Crystal  Space group  Theory  Remark  Total spin moment [μB/formula unit]
Na<sub>2</sub>TaSbO<sub>6</sub>  P2<sub>1</sub>/m  r2SCAN meta-GGA  -  0.00
LiB<sub>6</sub>C  Amm2  r²SCAN+rVV10  -  0.00
In<sub>2</sub>IrO<sub>6</sub>  Pnnm  r2SCAN meta-GGA  -  0.00
Fe3PdP2  Pmc21  r2SCAN meta-GGA  -  0.00
Ni3Pt4Cu  P4/mmm  vdW-DF-cx  another spin order may be lower  3.33
Cu<sub>2</sub>NbO<sub>3</sub>  P-1  r2SCAN meta-GGA  -  0.00
half-Heusler ErAuSn  F-43m  DFT-LDA  other calculations of this phase find no net moment  2.61
Li6LaSb3  R-3m  HSE06 hybrid DFT  -  0.00